r2SCAN+U run on Fe7Pb7F34 in P-1 finished: magnetization M = 0.12 Bohr magnetons per atom
r²SCAN run on PbH2F4 in Fddd finished: formation energy from the elements = -2.06 eV per atom
evGW0@PBEsol run on YSeO3F in P2_1/m, uniaxially strained by -0.75% along [100] finished: computed Eg = 6.73 eV
LDA run on CoZn2 in C2/m finished: D(E) averaged from about 0.4 eV below to about 0.4 eV above EF = 0.821 states/eV per atom
r²SCAN run on ordered Ta0.3Nb0.7 in C2/m finished: computed Eg = 0.00 eV
r2SCAN+rVV10 run on BaTm2Se4 in Pnma finished: root-mean-square displacement of selenium atoms along a at 298 K = 0.092 Å, r.m.s. amplitude of vibration of selenium parallel to the b axis at 298 K = 0.086 Å, Se c-axis RMS displacement at 298 K = 0.093 Å
r²SCAN run on PtTa in P4/mmm finished: Im ε_inter at ħω = 3 eV = 13, Im ε_inter at ħω = 5 eV = 10
SevenNet-0 (machine-learned potential) run on PtFe7 in Im-3m finished: atomic volume = 12.5 Å3/atom